DFT results

BeAg2SiSeS3 (No. 7) by r2SCAN+rVV10 -> volume of the unit cell (Z = 2) 316.2 Å³
Co8Ge7B (No. 6) by DFT-r2SCAN -> unit cell volume 201.6 Å³, number of formula units Z 1
La2MnO4 (I4/mmm) by PET-OMat-S (machine-learned potential) -> unit-cell volume 206.4 Å³, number of atoms in the cell 14
Ti4Ca3BaO12 (No. 229) by DFT-PBE -> volume of the conventional unit cell 482.1 Å³, number of formula units Z 2, volume per atom 12.05 Å³
AlGaAs2 (No. 11) by DFT-r2SCAN -> unit cell volume 187.1 Å³, number of formula units Z 2
WHfO5 (No. 107) by MACE-MPA-0 (machine-learned potential) -> unit cell volume (14 atoms) 279.5 Å³
KYMo2O8 (P-3m1) by DFT-r2SCAN -> unit cell volume 225.0 Å³, number of atoms in the cell 12
Ga4AlP4As (Imm2) by DFT-PBEsol -> conventional cell volume 413.3 Å³, number of formula units Z 2
V2CN (No. 123) by DFT-r2SCAN -> volume of the unit cell (Z = 1) 35.11 Å³
C15 Zn2Mg (No. 227) by DFT-r2SCAN -> unit-cell volume 384.5 Å³, number of formula units Z 8, volume per atom 16.02 Å³
InB2P2As (No. 156) by revPBE+D3(BJ) -> unit cell volume 93.43 Å³, number of atoms in the cell 6, volume per atom 15.57 Å³
Au4Rb5CsI2 (No. 5) by DFT-r2SCAN -> conventional cell volume 1110 Å³, number of formula units Z 2, volume per atom 46.24 Å³